crystal, symmetry, functional, result
Cu4LaSr2, #166, r2SCAN, density 5.06 g/cm³; energy above competing phases 4 meV/atom; cohesive energy 3.42 eV/atom; states at Fermi level 0.71 per eV per atom
PbMn2O3(CO3), R3, r2SCAN+rVV10, density 6.03 g/cm³; energy above competing phases 93 meV/atom; cohesive energy 5.22 eV/atom
VTaCa2O6, #14, PBE, density 5.73 g/cm³; energy above competing phases -5 meV/atom; cohesive energy 6.48 eV/atom; states at Fermi level 0.54 per eV per atom
Ba2CoPtO6, C2, r2SCAN+U, density 7.21 g/cm³; energy above competing phases 12 meV/atom